ReY2O5 (I4/m, No. 87) | r²SCAN | cell volume (Z = 4) 418.9 Å³ | volume per atom 13.09 Å³
HfGa16La7O36 (P1, No. 1) | r²SCAN | unit-cell volume (60 atoms) 772.8 Å³
L10 FePt (P4/mmm, No. 123) | OFR2 (remark: not the ground state) | conventional cell volume 27.14 Å³ | number of atoms in the cell 2
Sr2PbGeO4 (Pmm2) | r²SCAN | conventional cell volume 164.5 Å³ | number of formula units Z 1 | volume per atom 20.56 Å³
Ga3AsSb2 (P3m1, No. 156) | LDA | unit cell volume 155.7 Å³ | number of atoms in the cell 6
SbP2N4 (R3m, No. 160) | r2SCAN+rVV10 | conventional cell volume (hexagonal axes, Z = 18) 1751 Å³
ThBaP2 (P63/mmc, No. 194) | r²SCAN | conventional cell volume (8 atoms) 238.9 Å³
cubic NbN | r²SCAN | conventional cell volume 85.84 Å³ | number of atoms in the cell 8 | volume per atom 10.73 Å³
Be2Li2GeS (P4mm, No. 99) | SevenNet-0 (machine-learned potential) | volume of the conventional unit cell (Z = 1) 79.19 Å³ | volume per atom 13.20 Å³
LiCu2VS4 (P-42m) | PBEsol | volume of the unit cell (Z = 1) 166.1 Å³
ZrGe3 (Cmcm, No. 63) | r2SCAN+SOC | volume of the conventional unit cell (16 atoms) 293.6 Å³
Ge5SnSiC5 (Pm, No. 6) | MACE-MPA-0 (machine-learned potential) | unit cell volume (12 atoms) 174.3 Å³
NaCl-type SnSe | RPBE | unit cell volume (Z = 4) 235.1 Å³
Ge3BrI5 (P3m1, No. 156) | rVV10 | cell volume V (Z = 1) 319.6 Å³
BSF (Amm2, No. 38) | r2SCAN+rVV10 | cell volume V (6 atoms) 101.6 Å³ | volume per atom 16.94 Å³
NiRuGe2 (P21, No. 4) | PBE | unit cell volume (Z = 2) 112.0 Å³ | volume per atom 14.00 Å³